Calculated properties

According to GGA-PBEsol, rhombohedral MgZr3 [R-3m, No. 166] has a volume of the conventional unit cell (hexagonal axes) of 269.3 Å³ and a number of atoms in the cell of 12.
According to r²SCAN+rVV10, monoclinic Tl3Pb2SbS6 [C2/m, No. 12] has a unit-cell volume of 629.8 Å³, a number of formula units Z of 2 and a volume per atom of 26.24 Å³.
According to r²SCAN+rVV10, monoclinic Pt2CrSe6 [C2/m, No. 12] has a volume of the unit cell (Z = 2) of 390.2 Å³.
At the PET-OMat-S (machine-learned potential) level, CoAuSn6 [R-3] shows a volume of the conventional unit cell (hexagonal axes) of 595.8 Å³, a number of atoms in the cell of 24 and a volume per atom of 24.82 Å³.
At the MACE-MPA-0 (machine-learned potential) level, TaW2Si6 [C222] shows a unit cell volume of 246.9 Å³ and a number of formula units Z of 2.
At the MACE-MPA-0 (machine-learned potential) level, tetragonal RbCuMnTe2 [I-4m2, No. 119] shows a unit-cell volume of 298.1 Å³ and a number of formula units Z of 2.
According to GGA-PBEsol, triclinic Sn4BiAs2 [P1, No. 1] has a unit-cell volume (14 atoms) of 418.4 Å³.
At the r²SCAN level, LaGdPb [P63/mmc] shows a conventional cell volume of 191.8 Å³, a number of atoms in the cell of 6 and a volume per atom of 31.96 Å³.
According to r²SCAN+D3(BJ), tetragonal CdZnSnSe4 [I-4, No. 82] has a unit cell volume (14 atoms) of 375.2 Å³.
At the r²SCAN+rVV10 level, KGaSe2 [I4/mcm] shows a unit cell volume of 409.1 Å³ and a number of atoms in the cell of 16.
According to r²SCAN, tetragonal SrTl2Bi [P4/mmm, No. 123] has a cell volume V (4 atoms) of 128.2 Å³.
According to r²SCAN, tetragonal CuMo8 [I4/mmm, No. 139] has a unit cell volume of 275.2 Å³ and a number of formula units Z of 2.
According to HSE06+D3, rhombohedral TlLuSe2 [R-3m, No. 166] has a conventional cell volume (hexagonal axes, 12 atoms) of 320.0 Å³ and a volume per atom of 26.67 Å³.
According to MACE-MPA-0 (machine-learned potential), NiAl [R-3m] has a volume of the conventional unit cell (hexagonal axes) of 74.73 Å³, a number of formula units Z of 3 and a volume per atom of 12.46 Å³.
According to r²SCAN, hexagonal Y3Ni2IrIn3 [P-62m, No. 189] has a unit cell volume of 186.2 Å³ and a number of atoms in the cell of 9.
According to r²SCAN+rVV10, tetragonal Rb2CuGaBr6 [I4/m, No. 87] has a unit cell volume of 559.0 Å³ and a number of formula units Z of 2.
At the r²SCAN level, orthorhombic In(SH)S [Pmn21, No. 31] shows a unit-cell volume (Z = 2) of 147.5 Å³.
According to GFN1-xTB (tight binding), WSe3 [P-421m] (remark: doubtful: it relaxed to a cell whose proportions differ from the given one's by over 8%) has a cell volume V (16 atoms) of 526.9 Å³.
According to revTPSS, tetragonal RbAlO2 [I-42d, No. 122] has a conventional cell volume (16 atoms) of 250.8 Å³.
According to GGA-PBE, orthorhombic tridymite (SiO2) [C2221, No. 20] has a unit cell volume (Z = 8) of 372.0 Å³ and a volume per atom of 15.50 Å³.
According to r²SCAN+U, trigonal LiMnWCl6 [P312, No. 149] has a cell volume of 193.6 Å³ and a number of atoms in the cell of 9.
At the GGA-PBEsol level, MgCu7S6Se2 [P3m1] shows a conventional cell volume (Z = 1) of 291.1 Å³ and a volume per atom of 18.19 Å³.
At the WC level, hexagonal PbRhO3 [P63/mmc, No. 194] shows a cell volume (Z = 2) of 132.1 Å³.
According to GGA-PBEsol, HfNbWC3 [P3m1] has a unit cell volume of 66.44 Å³ and a number of atoms in the cell of 6.
At the PET-OMAD-S (machine-learned potential) level, orthorhombic Li3ClBr2 [Imm2, No. 44] shows a unit cell volume of 274.9 Å³, a number of formula units Z of 2 and a volume per atom of 22.91 Å³.
At the r²SCAN+SOC level, monoclinic Ga3PAsSb [Cm, No. 8] shows a unit cell volume (Z = 4) of 572.5 Å³ and a volume per atom of 23.85 Å³.
According to r²SCAN, tetragonal KAgH2 [I-42d, No. 122] has a conventional cell volume (Z = 4) of 255.2 Å³.
According to SevenNet-0 (machine-learned potential), CoRuNi2Ge4 [Pm] (remark: doubtful: it relaxed to a cell whose proportions differ from the given one's by over 8%) has a unit-cell volume of 111.2 Å³ and a number of atoms in the cell of 8.
At the r²SCAN level, monoclinic ScMgAg2Au3 [C2, No. 5] shows a unit cell volume of 258.1 Å³ and a number of formula units Z of 2.
At the r²SCAN level, rhombohedral TiCoH6 [R-3m, No. 166] shows a volume of the conventional unit cell (hexagonal axes) of 141.1 Å³ and a number of atoms in the cell of 24.
At the r²SCAN level, WSi2As4 [R3m] shows a unit cell volume (hexagonal axes, Z = 3) of 453.8 Å³.
According to GGA-PBE, orthorhombic KNd2CuSe4 [Cmcm, No. 63] has a conventional cell volume (Z = 4) of 895.0 Å³ and a volume per atom of 27.97 Å³.